DFT results

According to DFT-r2SCAN, BiHfO6Sb (No. 163) has an ab-plane effective electron mass of 0.41 m₀ and a conduction-band effective mass along c of 0.75 m₀.
According to r2SCAN+U, SrCaMnGaO5 (C2) has a conduction-band effective mass along c of 0.38 m₀ and a conduction-band effective mass along b of 0.45 m₀.
At the DFT-r2SCAN level, the thallium copper fluoride TlCuF5 (No. 15) shows an electron effective mass at 5° from the c axis of 5.2 m₀, a conduction-band effective mass along b of 14 m₀ and an electron effective mass at 5° from the normal to the bc plane of 27 m₀.
At the r2SCAN+U level, the sodium copper iron oxide Na4Cu3FeO8 (No. 166) shows an ab-plane effective electron mass of 1.0 m₀.
According to r2SCAN+U, RbNiPdF6 (C2) has a m_e* (20° from [101]) of 21 m₀ and a conduction-band effective mass along b of 22 m₀.
At the r2SCAN+U level, BMn2O4 (No. 14) shows a conduction-band effective mass at 6° from the normal to the (001) plane of 6.9 m₀, an effective mass of electrons at an angle of 6° to the crystallographic a axis of 16 m₀ and a conduction-band effective mass along b of 34 m₀.
According to r2SCAN+rVV10, the potassium lithium protactinium telluride KLiPaTe3 (No. 63) has an effective mass of electrons along the crystallographic a axis of 2.6 m₀, a conduction-band effective mass along b of 12 m₀ and a conduction-band effective mass along c of 23 m₀.
At the DFT-r2SCAN level, gamma-Li3O4V shows a conduction-band effective mass along c of 9.3 m₀ and a conduction-band effective mass along b of 30 m₀.
According to DFT-r2SCAN, CaRhF5 (C2/c) has a conduction-band effective mass along c of 0.69 m₀, a conduction-band effective mass along b of 9.8 m₀ and an electron effective mass m* parallel to the reciprocal axis a* of 35 m₀.
According to r2SCAN+rVV10, As2Se2Te (No. 12) has a conduction-band effective mass along b of 0.10 m₀, a conduction-band effective mass at 6° from the normal to the (001) plane of 0.20 m₀ and an effective mass of electrons at an angle of 6° to the crystallographic a axis of 4.8 m₀.
According to r2SCAN+rVV10, C10H14N4O2 (No. 9) has an effective mass of electrons at an angle of 12° to the crystallographic a axis of 1.8 m₀ and a conduction-band effective mass at 12° from the normal to the (001) plane of 3.0 m₀.
At the DFT-r2SCAN level, wurtz-stannite Ag2MnS4Sn shows a conduction-band effective mass along c of 0.25 m₀, an effective mass of electrons along the crystallographic a axis of 0.26 m₀ and a conduction-band effective mass along b of 0.30 m₀.
At the r2SCAN+rVV10 level, the rubidium strontium chloride Rb4SrCl6 (No. 167) shows an ab-plane effective electron mass of 0.45 m₀ and a conduction-band effective mass along c of 0.43 m₀.
At the r2SCAN+rVV10 level, LiCrP2Se6 (C2) shows a conduction-band effective mass at 13° from the normal to the (001) plane of 1.6 m₀, a conduction-band effective mass along b of 3.5 m₀ and an effective mass of electrons at an angle of 13° to the crystallographic a axis of 4.3 m₀.
According to DFT-r2SCAN, CsMgCl3·6H2O (No. 15) has a conduction-band effective mass along b of 0.48 m₀ and an electron effective mass perpendicular to that direction of 0.49 m₀.
According to DFT-r2SCAN, the sodium lanthanum osmium oxide NaLaOsO6 (No. 149) has an ab-plane effective electron mass of 1.5 m₀ and a conduction-band effective mass along c of 0.73 m₀.
At the DFT-r2SCAN level, the sodium titanium selenide Na2TiSe3 (No. 11) shows a conduction-band effective mass along b of 0.74 m₀, a m_e* (2° from [10−1]) of 22 m₀ and a m_e* (20° from [101]) of 39 m₀.
According to DFT-r2SCAN, O5PSb (No. 70) has a conduction-band effective mass along b of 0.47 m₀, an effective mass of electrons along the crystallographic a axis of 0.49 m₀ and a conduction-band effective mass along c of 0.50 m₀.
At the r2SCAN+rVV10 level, Al2BrIS2 (No. 8) shows a conduction-band effective mass along b of 0.22 m₀, an electron effective mass at 5° from the c axis of 1.9 m₀ and an electron effective mass at 5° from the normal to the bc plane of 14 m₀.
According to r2SCAN+rVV10, BaY2PdSe4 (Cmcm) has an effective mass of electrons along the crystallographic a axis of 0.37 m₀, a conduction-band effective mass along b of 1.3 m₀ and a conduction-band effective mass along c of 2.0 m₀.
At the r2SCAN+rVV10 level, Rb3SbTe6Y2 (No. 12) shows a conduction-band effective mass at 5° from the normal to the (001) plane of 0.90 m₀, an effective mass of electrons at an angle of 5° to the crystallographic a axis of 1.7 m₀ and a conduction-band effective mass along b of 2.5 m₀.
According to r2SCAN+rVV10, Ag2MnSnSe4 (Pmn21) has an effective mass of electrons along the crystallographic a axis of 0.15 m₀, a conduction-band effective mass along c of 0.15 m₀ and a conduction-band effective mass along b of 0.18 m₀.
According to DFT-r2SCAN, Ce2O2Se2V (No. 12) has a conduction-band effective mass along b of 2.3 m₀, a conduction-band effective mass along c of 3.5 m₀ and an electron effective mass m* parallel to the reciprocal axis a* of 49 m₀.
At the DFT-r2SCAN level, Ba3O8P2 (No. 14) shows an electron effective mass at 26° from the normal to the bc plane of 0.53 m₀, a m_e* (6° from [10−1]) of 0.58 m₀ and a conduction-band effective mass along b of 0.68 m₀.